Crystal  Symmetry  System  Theory  Remark  VBM depth below vacuum [eV]
KNaZnSe2  -  (001) film, about 8 Å thick (on the ordered crystal's own axes), with O for the outermost Se  rMS-RPBEl  -  3.76
black dioptase (copper metasilicate)  R-3  (11-20) face, terminated by 2 O over Si, from the bulk band edges  DFT-r2SCAN  -  8.25
Y2MgVO6  P21/c  (010) surface, ending in 2 O over Y, from the bulk band edges  DFT-HSE06  -  6.44
ScWO4(111) surface  Cmmm  terminated by 2 O over ScW, from the bulk band edges  DFT-HSE06  -  5.34
SnGeBi4Se8  -  sheet, +2% biaxial strain in its plane  mTASK  doubtful  5.85
Li3BrI2  Imm2  (100) surface, 10.9 Å film  DFT-HSE06  -  7.26
TiGe2O6(11-1) surface  C2/c  terminated by O over Ge, from the bulk band edges  DFT-HSE06  -  9.41
CaFe3Ti4O12(211) surface  Im-3  terminated by O over O and Fe2Ti2O2, from the bulk band edges  DFT-HSE06  -  5.10
BeZnSi2As4(110) surface  I-4  terminated by BeSiAs2 over ZnSiAs2, from the bulk band edges  DFT-r2SCAN  -  5.37
chalcopyrite lithium thioindate(110) surface  -  -  r2SCAN+rVV10  -  6.43
Pd2CrO6(01-1) surface  P-1  terminated by 3 O over Pd2Cr, from the bulk band edges  r2SCAN+rVV10  -  7.75
Tl2CdSnTe4  I-42m  (110) surface, ending in half a plane of Tl over Te, from the bulk band edges  DFT-HSE06  -  4.40